First-principles data

- Li6Rb5B11O22 in C2: rVV10 conventional cell volume (Z = 2) 1099 Å³, volume per atom 12.49 Å³
- Al8GaIn3Y4 in I4/mmm: r2SCAN meta-GGA conventional cell volume 653.0 Å³, number of formula units Z 2